First-principles data

a-O-Y (40 at.% Y, balance O), S on the O site
functional: HSE
remark: this method missed its lab check; a learned potential made the glass; only 2 of 5 sites gave a value
standard deviation over sites of the vertical level above valence band (charge +1 to +2): 0.25 eV

Cd2HgS3 (Cc)
functional: r2SCAN+rVV10
volume: 25.2 Å³/atom